Computed values

Li2CdPbO4 [P2/m] by SevenNet-l3i5 (machine-learned potential) -> conventional cell volume (8 atoms) 97.50 Å³
BaCoZn3 [Pm-3m, cubic] by OFR2 -> cell volume V 103.0 Å³, number of formula units Z 1, volume per atom 20.60 Å³
BaSrGaGe [Amm2, orthorhombic] by PET-OMat-S (machine-learned potential) -> cell volume 265.1 Å³, number of atoms in the cell 8, volume per atom 33.13 Å³
rock-salt CsI by DFT-PBEsol -> unit cell volume (8 atoms) 447.0 Å³
Tb2RuGe2 [C2/m, monoclinic] by DFT-r2SCAN -> cell volume (20 atoms) 414.6 Å³
La2IrO6 [P212121, orthorhombic] by DFT-r2SCAN -> conventional cell volume (Z = 4) 532.8 Å³
SeOCl2 [P21/m, monoclinic] by r2SCAN+D3(BJ) -> volume of the conventional unit cell (Z = 2) 198.2 Å³
BeCdGe2Bi4 [I-4, tetragonal] by SG4 -> unit cell volume 490.5 Å³, number of atoms in the cell 16
CSe2 [Pbcn] by BEEF-vdW -> conventional cell volume 457.5 Å³, number of atoms in the cell 12
CuRuO4 [I41/a, tetragonal] by r2SCAN+U+rVV10 -> volume of the unit cell (Z = 4) 273.1 Å³
BaCoOSe [Cmcm] by PET-OMat-S (machine-learned potential) -> unit cell volume 347.8 Å³, number of formula units Z 4
SnSiTe3 [C2/m, monoclinic] by PET-OMat-S (machine-learned potential) -> conventional cell volume (Z = 4) 719.0 Å³
YInAlN3 [I4mm, tetragonal] by PET-OMAD-S (machine-learned potential) -> unit cell volume 143.9 Å³, number of atoms in the cell 12, volume per atom 11.99 Å³
CoRh3Si8 [P422, tetragonal] by DFT-r2SCAN -> cell volume V (12 atoms) 162.3 Å³, volume per atom 13.52 Å³
BiN2F5 [Immm, orthorhombic] by rVV10 -> unit cell volume 282.5 Å³, number of atoms in the cell 16, volume per atom 17.66 Å³
BiGaSe2Te [R3m, rhombohedral] by PET-MAD-S 1.6+D3(BJ) (machine-learned potential) -> cell volume V (hexagonal axes, 15 atoms) 404.1 Å³, volume per atom 26.94 Å³
Ta4Se3S5 [Cm, monoclinic] by SCAN+rVV10 -> cell volume V 500.3 Å³, number of formula units Z 2
La6Bi2Te3Se [C2/m, monoclinic] by r2SCAN+rVV10 -> unit-cell volume (24 atoms) 808.6 Å³
Pb5GeBr12 [C2/m] by r2SCAN+rVV10 -> cell volume 1226 Å³, number of formula units Z 2
Rb3Mg2H7 [I4/mmm, tetragonal] by r2SCAN+rVV10 -> unit-cell volume 373.0 Å³, number of atoms in the cell 24
TaReS2Se2 [P3m1, trigonal] by PBE+D3(BJ) -> volume of the unit cell (Z = 1) 113.8 Å³
ZrNbFe2 [P4/mmm, tetragonal] by PET-OMat-S (machine-learned potential) -> unit cell volume 61.01 Å³, number of formula units Z 1
RhRu [Pm-3m, cubic] by DFT-PBEsol -> volume of the unit cell 27.69 Å³, number of formula units Z 1, volume per atom 13.84 Å³
Pb3ZnSe3Te [R3m, rhombohedral] by MACE-MPA-0 (machine-learned potential) -> unit-cell volume (hexagonal axes) 707.3 Å³, number of atoms in the cell 24
CoGaTeO6 [C2/c, monoclinic] by r2SCAN+U -> unit cell volume (36 atoms) 376.2 Å³
Au3Ag4Cu2Sn3 [P3m1, trigonal] by r2SCAN+D3(BJ) -> cell volume V 217.8 Å³, number of atoms in the cell 12, volume per atom 18.15 Å³
KTlCu2Cl6 [R-3] by r2SCAN+rVV10 -> conventional cell volume (hexagonal axes, 30 atoms) 799.8 Å³
Sn3Pb6Si [R3m] by r2SCAN+rVV10 -> cell volume (hexagonal axes, 30 atoms) 1107 Å³
LN-type ZnSnO3 by rigid-ion Morse (force field) -> unit-cell volume (hexagonal axes) 330.8 Å³, number of formula units Z 6, volume per atom 11.03 Å³
Co2AsO6 [P-31m, trigonal] by DFT-r2SCAN -> unit cell volume (Z = 1) 76.94 Å³
FePd6 [R-3m, rhombohedral] by DFT-r2SCAN -> unit cell volume (hexagonal axes, Z = 3) 311.2 Å³, volume per atom 14.82 Å³
Hf2ZrSiO8 [Amm2, orthorhombic] by MACE-MPA-0 (machine-learned potential) -> unit cell volume 268.0 Å³, number of atoms in the cell 24, volume per atom 11.17 Å³